Calculated properties

formula & symmetry & functional & result \\
\hline
NbTi$_2$AlB (niobium titanium aluminum boride) & P4/mmm & HSE06 & conventional cell volume (5 atoms) 77.56 Å³ \\
Ta$_2$SnTe$_6$ (tantalum tin telluride) & C2/m & BEEF-vdW & conventional cell volume (18 atoms) 556.4 Å³; volume per atom 30.91 Å³ \\